formula & space group & functional & remark & result \\
\hline
sodium iron double molybdate & No. 15 & r2SCAN+U & - & total spin moment 0.00 μB/formula unit \\
YHf$_{3}$N$_{4}$ & No. 12 & r²SCAN & - & magnetic moment per formula unit 0.00 μB \\
BaNi2Pb2O7 & I4/mmm & MS0 & not the ground state & magnetic moment per formula unit 1.31 μB \\
Ag4CuI5 & I-4 & r2SCAN+rVV10 & - & magnetic moment 0.00 μB/formula unit \\
Pt$_{2}$Al$_{3}$Si & No. 129 & r²SCAN & - & net moment 0.00 μB per formula unit \\
Mg2MnWO6 & R3 & r2SCAN+U+rVV10 & - & net magnetic moment 0.00 μB per formula unit \\
SbOCl & P4/nmm & r2SCAN+rVV10 & - & magnetic moment 0.00 μB per formula unit \\
cubic perovskite rubidium tantalate & - & PBE & - & net moment 0.00 μB/formula unit \\
MnPS$_{4}$ & No. 2 & r2SCAN+rVV10 & - & total spin moment per formula unit 0.00 μB \\
L21 Rh$_{2}$CuSn & - & r²SCAN & - & magnetic moment 0.00 μB/formula unit \\
SrMnSi$_{2}$O$_{7}$ & No. 63 & PBE+U & another spin order may be lower & magnetic moment per formula unit 3.00 μB \\
ScCr$_{3}$As$_{3}$ & No. 12 & r2SCAN+rVV10 & the magnetic order is undecided & magnetic moment 4.45 μB per formula unit \\
RuNbO4 & Cmmm & r2SCAN+rVV10 & - & magnetic moment 1.25 μB per formula unit \\
LaFeF$_{6}$ & No. 225 & CAM-B3LYP & other calculations of this phase find no net moment & magnetic moment 5.00 μB/formula unit \\
Co$_{3}$NiCu$_{8}$ & No. 164 & HSEsol & other calculations of this phase find no net moment & net magnetic moment 6.85 μB per formula unit \\
FrBa2Cr2F11 & I4/mmm & r2SCAN+U & - & total spin moment 0.00 μB per formula unit \\
Zr5Ni3B & P63/mcm & PBE & - & net moment 0.00 μB per formula unit \\
Ca$_{2}$(BO$_{3}$)Cl & No. 14 & r²SCAN & - & total magnetic moment per formula unit 0.00 μB \\
Li2MoO4 & Fd-3m & r2SCAN+U+rVV10 & - & total magnetic moment per formula unit 0.00 μB \\
LiZn$_{2}$BS$_{4}$ & No. 26 & HSE06 & - & net magnetic moment 0.00 μB/formula unit \\
LaRuC$_{2}$ & No. 38 & r²SCAN & - & net magnetic moment 0.00 μB per formula unit \\
Mg$_{10}$Mn$_{2}$V$_{3}$O$_{15}$ & No. 8 & r2SCAN+U & - & magnetic moment per formula unit 0.00 μB \\
Sr$_{8}$MgMn$_{15}$Sb$_{16}$ & No. 8 & r2SCAN+rVV10 & - & magnetic moment 5.00 μB per formula unit \\
Co$_{6}$Ni$_{3}$Cu & No. 38 & HSEsol & another spin order may be lower & magnetic moment per formula unit 14.07 μB \\
ScCoP & No. 189 & r²SCAN & - & net moment 0.00 μB per formula unit \\
GaAlO$_{3}$ & No. 148 & r²SCAN & - & net moment 0.00 μB per formula unit \\
MnCoIrGe & No. 129 & r²SCAN & - & net moment 5.01 μB/formula unit \\
Sr$_{5}$Mn$_{4}$CO$_{13}$ & No. 6 & PBE+U & other calculations of this phase find no net moment & magnetic moment per formula unit 16.01 μB \\
MnFe$_{7}$ & No. 229 & AM05 & - & magnetic moment 15.98 μB/formula unit \\
Ca$_{2}$Y$_{4}$Ir$_{4}$Ge$_{3}$Si$_{3}$ & No. 8 & r²SCAN & - & net moment per formula unit 0.00 μB \\
FeNi$_{5}$Pt$_{8}$In$_{2}$ & No. 69 & HSE06 & another spin order may be lower & total spin moment 10.59 μB per formula unit \\
MnPS3 & C2/m & HSE06 & not the ground state & magnetic moment 5.0 μB per formula unit \\